Compound & Space group & Method & Result \\
\hline
InAl4P4N & Imm2 & GFN1-xTB (tight binding) & polycrystalline shear modulus in the Voigt-Reuss-Hill approximation 32.02 GPa; VRH Young's modulus 83.70 GPa; polycrystalline Poisson's ratio ν (Hill average) 0.307; calculated Vickers hardness (empirical relation) 4.835 GPa; longitudinal sound velocity v_l (polycrystalline) 6.267 km s⁻¹; transverse elastic wave velocity in the polycrystal 3.307 km s⁻¹ \\
Pd2AuCuSn4 & No. 162 & MACE-MPA-0 (machine-learned potential) & polycrystalline shear modulus in the Voigt-Reuss-Hill approximation 21.05 GPa; VRH Young's modulus 58.10 GPa; maximum phonon frequency at Γ (simulation cell) 201.9 1/cm; configurational energy (P-3m1 ordering taken as zero) 4.957 meV atom⁻¹; polycrystalline Poisson's ratio ν (Hill average) 0.380; longitudinal sound velocity v_l (polycrystalline) 3.427 km s⁻¹ \\